First-principles data

formula & symmetry & measured & method & result \\
\hline
Cu$_{4}$IrRh & #123 & - & PBEsol+DMFT & coefficient of the T-linear term in the electronic heat capacity 17.718 mJ/(mol K²) \\
Sc4AuC2S & P-6m2 & - & r2SCAN & ΔE$_{hull}$ 19 meV/atom; crystal binding energy relative to isolated atoms 5.84 eV atom⁻¹; total density of states (TDOS) at E$_{F}$ 0.29 per eV per atom; γ$_{bare}$ 5.52 mJ/(mol K²); crystal density 5.59 g/cc; DFT+SOC formation energy -1.125 eV atom⁻¹ \\
MnGa2 & P4/mmm & - & r2SCAN, harmonic & ratio of upper to lower edge energy of the lowest-energy phonon gap with the r2SCAN meta-GGA (taken as 1 if gapless) 1; zero-point vibrational energy (ZPVE) from the r2SCAN meta-GGA 28.7 meV/atom; S$_{vib}$(298 K, r2SCAN) 103.8 J/(mol K); volumetric heat capacity at 298 K in the harmonic approximation (r2SCAN) 2.456 MJ/(m³·K) \\
CuRh$_{4}$ & #87 & Rh0.8Cu0.2 (alloy, Fm-3m): Sommerfeld coefficient 2.7 mJ/(mol K²) (low-temperature heat capacity) & PBEsol+DMFT & coefficient of the T-linear term in the electronic heat capacity 17.485 mJ/(mol K²) \\
zinc tin arsenide (ZnSnAs$_{2}$) & #115 & ZnSnAs2 (I-42d): standard entropy 163.7 J/(mol K) & r2SCAN+rVV10 & phonon entropy S$_{ph}$(50 K) 21.2 J/(mol K); phonon entropy S$_{ph}$(100 K) 54.8 J/(mol K); phonon entropy S$_{ph}$(200 K) 108.8 J/(mol K); phonon entropy S$_{ph}$(298 K) 145.2 J/(mol K); phonon entropy S$_{ph}$(600 K) 212.8 J/(mol K); phonon entropy S$_{ph}$(1000 K) 263.2 J/(mol K) \\
SrCoAl6 & P4/mmm & - & r2SCAN & ΔE$_{hull}$ 129 meV/atom; crystal binding energy relative to isolated atoms 3.75 eV atom⁻¹; total density of states (TDOS) at E$_{F}$ 0.40 per eV per atom; γ$_{bare}$ 7.52 mJ/(mol K²); crystal density 3.39 g/cc \\
H$_{7}$N$_{2}$O$_{5}$PV & #4 & - & r2SCAN+U+rVV10 & phonon entropy S$_{ph}$(50 K) 13 J/(mol K); phonon entropy S$_{ph}$(100 K) 45 J/(mol K); phonon entropy S$_{ph}$(200 K) 120 J/(mol K); phonon entropy S$_{ph}$(298 K) 187 J/(mol K); phonon entropy S$_{ph}$(600 K) 349 J/(mol K); phonon entropy S$_{ph}$(1000 K) 498 J/(mol K) \\
In3Sn & Fm-3m & - & r2SCAN & crystal binding energy relative to isolated atoms 2.54 eV atom⁻¹; total density of states (TDOS) at E$_{F}$ 0.43 per eV per atom; γ$_{bare}$ 4.08 mJ/(mol K²); crystal density 7.14 g/cc; DFT+SOC formation energy 0.075 eV atom⁻¹ \\